Simulation summary

[DFT (r2SCAN)] SrSnS2 (Cm): formation energy = -1.5 eV per atom
[DFT (r2SCAN)] TmAl3 (Pm-3m): formation energy = -0.5 eV per atom
[DFT (r2SCAN)] IrRh3In4 (Im-3m): formation energy = -0.4 eV per atom
[DFT (r2SCAN)] Rb2ZrClI4Br (I4mm): formation energy = -1.8 eV per atom
[DFT (r2SCAN)] Zr3Sn (Pm-3m): formation energy = -0.4 eV per atom
[r2SCAN, corrected for spin-orbit coupling] Bi3O4Cl (C2/c): formation energy = -1.2 eV per atom
[DFT (r2SCAN)] InAl4Sb5 (I-4): formation energy = -0.3 eV per atom
[MS1] CIn4Cl6O (R3m) (remark: doubtful: it includes the strain energy of another functional's geometry): formation energy = -0.8 eV per atom